Simulation summary

formula	space group	method	result
VNi2Pt	I-4m2	r2SCAN	shortest Ni–Pt bond length 2.56 Å; shortest V–Ni bond length 2.56 Å
Tl3OBr	P63/mmc	r2SCAN+rVV10	shortest Tl–O bond length 2.53 Å; shortest Tl–Br bond length 3.49 Å
Ga₃GeIr₂Sc₂	No. 8	r2SCAN	shortest Ir–Ge bond length 2.51 Å; shortest Ir–Ga bond length 2.53 Å; shortest Sc–Ir bond length 2.78 Å
Na₃PaPb₂Te₆	No. 12	r2SCAN+rVV10	shortest Pa–Te bond length 3.02 Å; shortest Na–Te bond length 3.18 Å; shortest Pb–Te bond length 3.21 Å
Ca₂NpO₆Pb	No. 146	r2SCAN	shortest Np–O bond length 2.07 Å; shortest Ca–O bond length 2.31 Å; shortest Pb–O bond length 2.41 Å
TaPdAu2	P21/m	r2SCAN	shortest Ta–Pd bond length 2.68 Å; distance between nearest gold atoms 2.82 Å; shortest Ta–Au bond length 2.82 Å
FIRb₂	No. 129	r2SCAN+rVV10	shortest Rb–F bond length 2.60 Å; shortest Rb–I bond length 3.69 Å
BaAuZn3	I4mm	r2SCAN	distance between nearest zinc atoms 2.59 Å; shortest Au–Zn bond length 2.67 Å; shortest Ba–Au bond length 3.46 Å
In2GaPaBr8	P2/m	r2SCAN+rVV10	shortest Pa–Br bond length 2.69 Å; shortest In–Br bond length 2.94 Å; shortest Ga–Br bond length 3.03 Å
Ge₄In₂Sr₃	No. 12	r2SCAN	distance between nearest germanium atoms 2.66 Å; shortest In–Ge bond length 2.69 Å; shortest Sr–Ge bond length 3.07 Å
MnSbSe₃Tl	No. 11	r2SCAN+rVV10	shortest Mn–Se bond length 2.51 Å; shortest Sb–Se bond length 2.64 Å; shortest Tl–Se bond length 3.22 Å
O₆PuRbSe	No. 1	r2SCAN	shortest Se–O bond length 1.70 Å; shortest Pu–O bond length 1.78 Å; shortest Rb–O bond length 2.86 Å